Sr3IrO6 (strontium iridium oxide) [Fm-3m] by TPSS (remark: another spin order may be lower) → total magnetic moment per formula unit 2.89 μB
Ag2ZnSiO4 [Pc] by r²SCAN → total magnetic moment per formula unit 0.00 μB